HgCu2GeSe2Te2 (Amm2) | PET-MAD-S 1.6 (machine-learned potential) | unit cell volume (32 atoms): 830.6 Å³ | volume per atom: 25.96 Å³
Al2Lu6O (Fm-3m) | SevenNet-0 (machine-learned potential) | volume of the unit cell: 824.2 Å³ | number of formula units Z: 4
tellurite (tellurium(IV) oxide) | r²SCAN | unit cell volume: 382.3 Å³ | number of atoms in the cell: 24
La2OSe2 (Cmcm) | GGA-PBEsol | unit cell volume: 478.4 Å³ | number of atoms in the cell: 20
vanadium ferrite (P21/m) | r2SCAN+U | cell volume V: 308.0 Å³ | number of formula units Z: 4
AgPdN2 (P63/mmc) | r2SCAN+rVV10 | cell volume V: 99.42 Å³ | number of formula units Z: 2 | volume per atom: 12.43 Å³
Ni2LaPN (Cmcm) | GGA-PBEsol | conventional cell volume (20 atoms): 267.2 Å³ | volume per atom: 13.36 Å³
Sn7S3Se4 (R3m) | HSE | unit cell volume (hexagonal axes, Z = 3): 1092 Å³